Simulation summary

Compound, Space group, System, Method, Remark, Result, measured
Co2CuOPd, No. 123, -, LDA (VWN), -, N(E) within ~0.4 eV of EF 1.097 states/eV per atom; spin polarisation near the Fermi level -67.90 %; max. atomic spin moment ms 1.252 Bohr magnetons, -
Sr2Ca3Sb4, P21/c, electrons, HSE06+SOC, -, Seebeck coefficient at 600 K and a carrier concentration of 1e+18 cm⁻³ -241 uV/K; Seebeck coefficient at 600 K and a carrier concentration of 1e+19 cm⁻³ -493 uV/K; Seebeck coefficient at 600 K and a carrier concentration of 1e+20 cm⁻³ -328 uV/K; Seebeck coefficient at 600 K and a carrier concentration of 1e+21 cm⁻³ -124 uV/K, -
S3Ti, No. 11, -, HSE06+SOC, -, "thermoelectric power of the undoped crystal along its lowest-resistivity direction at 600 K -385 uV/K; thermoelectric power of the undoped crystal along its lowest-resistivity direction at 900 K -202 uV/K; undoped Seebeck coefficient along the second-best conducting direction at 600 K 693 uV/K; undoped Seebeck coefficient along the second-best conducting direction at 900 K 478 uV/K; thermopower S at 600 K (undoped, direction of third-highest electrical conductivity) -781 uV/K; thermopower S at 900 K (undoped, direction of third-highest electrical conductivity) -470 uV/K", -
Cd7Sn, Fm-3m, on the lattice of Ag7Sn, r²SCAN, -, calculated E_gap 0.00 eV, -
AlNSc4Sn, No. 63, -, r²SCAN, -, Sc 3d contribution to N(EF) in states per eV per Sc atom 0.12; Al 3p contribution to N(EF) in states per eV per Al atom 0.043; Sn 5s contribution to N(EF) in states per eV per Sn atom 0.001; Sn 5p contribution to N(EF) in states per eV per Sn atom 0.013; N 2p contribution to N(EF) in states per eV per N atom 0.002, -
AlAs2Ga3P2, No. 35, -, PBEsol, -, formation enthalpy -0.39 eV atom⁻¹, -
CoHfSi2Zr, No. 119, -, r²SCAN, -, polycrystalline longitudinal sound velocity 5.176 km s⁻¹; shear sound speed (polycrystalline) 2.485 km s⁻¹; ΘD (elastic) 325.6 K, -
Au2BaS2, No. 141, -, r2SCAN+rVV10, -, K/μ 3.88; longitudinal elastic wave velocity (vl) 2.75 km s⁻¹; transverse sound velocity 1.21 km s⁻¹; Debye sound velocity vD 1.36 km s⁻¹; Debye temperature θD 136 K; minimum lattice thermal conductivity 0.32 W/(m K), -
LiAlAs2O7, C2, -, r²SCAN, -, K0 121 GPa, -
Cd3MgSe2Te2, No. 156, -, PBEsol, -, elastic stiffness constant C13 31.47 GPa; elastic stiffness constant C33 71.69 GPa; elastic stiffness constant C44 10.80 GPa; ν_VRH 0.364; polycrystalline longitudinal sound velocity 3.438 km s⁻¹; shear sound speed (polycrystalline) 1.589 km s⁻¹, -
Sr8Ni, Fm-3m, -, r²SCAN, -, shear elastic modulus 7.1 GPa; E 17.9 GPa; Poisson's ratio ν 0.27; calculated density 2.80 g/cm³; bulk modulus B 13.0 GPa; universal elastic anisotropy index 1.9, -
Mg2TiO4, P4122, "O vacancy, site 8d at 0.03 0.26 0.75", DD-RSH-CAM, further charges may be stable, (+2/+1) defect level above the top of the valence band 4.85 eV; (+2/+1) defect level below the bottom of the conduction band 2.26 eV; (+1/0) defect level above the top of the valence band 5.17 eV; (+1/0) defect level below the bottom of the conduction band 1.94 eV, -
Cu3Ni3Se8, No. 166, -, r²SCAN, -, ⟨V_Bader⟩(Cu) 13.6 Å³; ⟨V_Bader⟩(Ni) 10.6 Å³; ⟨V_Bader⟩(Se) 23.3 Å³, -
F6SnZn, No. 148, T/K = 300, r²SCAN, -, median MFP of heat-carrying phonons 15 nm; median speed of heat-carrying phonons 2.7 km s⁻¹; median relaxation time of heat-carrying phonons 5.7 ps, -
InSe, No. 166, -, r²SCAN, -, calculated density 4.76 g/cm³; energy relative to competing phases 14 meV per atom; cohesive energy of the solid 3.13 eV atom⁻¹, "InSe (phase not stated): density = 5560 kg/m³, or 5.56 g/cm³"
GeSmTi, No. 139, -, r²SCAN, -, Sm 5d contribution to N(EF) in states per eV per Sm atom 0.41; Ti 3d contribution to N(EF) in states per eV per Ti atom 0.63; Ge 4s contribution to N(EF) in states per eV per Ge atom 0.003; Ge 4p contribution to N(EF) in states per eV per Ge atom 0.079, -